Computed values

ordered AlSe0.5S0.5 (P3m1)
functional: PET-OMat-S+D3(BJ) (machine-learned potential)
cell volume (8 atoms): 182.9 Å³

SnInNi2Co2Sb2 (Pmm2)
functional: DFT-PBEsol
cell volume (8 atoms): 132.7 Å³

GaY4C2S (P-6m2)
functional: DFT-r2SCAN
cell volume: 163.7 Å³
number of atoms in the cell: 8

Ga2CuPSe2 (I-4m2)
functional: DFT-PBEsol
cell volume (Z = 2): 252.4 Å³

ordered Cd0.25Zn0.75O (P3m1)
functional: DFT-r2SCAN
cell volume (8 atoms): 102.7 Å³
volume per atom: 12.84 Å³

Sc4PSeS2 (P2/m)
functional: DFT-PBEsol
cell volume (Z = 1): 144.3 Å³

Al2GaBSb4 (P3m1)
functional: PET-MAD-S 1.6 (machine-learned potential)
cell volume (Z = 1): 211.4 Å³

hcp cadmium (P63/mmc)
functional: PET-MAD-S 1.6 (machine-learned potential)
cell volume: 44.55 Å³
number of atoms in the cell: 2

lithium oxide (Fm-3m)
functional: PBE+D3
cell volume (12 atoms): 97.24 Å³

LaSO (Cmce)
functional: PBEsol+D3(BJ)
cell volume: 444.2 Å³
number of atoms in the cell: 24
volume per atom: 18.51 Å³

InIr3 (I4/mmm)
functional: DFT-r2SCAN
cell volume (Z = 2): 123.1 Å³

TaBiSr2O6 (P4/mmm)
functional: DFT-PBEsol
cell volume (Z = 1): 151.2 Å³

AuAgCs3I (I4/mmm)
functional: AM05
cell volume: 1039 Å³
number of formula units Z: 4

Ag2MgSiS4 (I-4)
functional: DFT-PBEsol
cell volume (Z = 2): 336.9 Å³

CrNi2CuO6 (P21/m)
functional: r²SCAN+U
cell volume: 206.2 Å³
number of atoms in the cell: 20

strontium digallide (P6/mmm)
functional: DFT-r2SCAN
cell volume (Z = 1): 77.01 Å³

InGaSe2 (P-6m2)
functional: MACE-MPA-0+D3(BJ) (machine-learned potential)
cell volume: 216.3 Å³
number of atoms in the cell: 8

Zn2CdMn (I4/mmm)
functional: DFT-PBEsol
cell volume (Z = 2): 121.9 Å³

Bi2Hf2N (R-3m)
functional: vdW-DF-cx
cell volume (hexagonal axes, Z = 3): 315.0 Å³

TaKI6 (F-43m)
functional: r²SCAN+rVV10
cell volume (Z = 4): 1428 Å³
volume per atom: 44.63 Å³

defect chalcopyrite cadmium thioaluminate
functional: DFT (LDA)
cell volume (Z = 2): 298.8 Å³
volume per atom: 21.34 Å³

OsSc4C5 (Pmmm)
functional: DFT-r2SCAN
cell volume: 121.9 Å³
number of atoms in the cell: 10

ThSr4C9 (Im-3m)
functional: DFT-r2SCAN
cell volume: 480.5 Å³
number of formula units Z: 2
volume per atom: 17.16 Å³

lanthanum orthotellurate (R-3)
functional: LAK
cell volume (hexagonal axes): 403.8 Å³
number of atoms in the cell: 27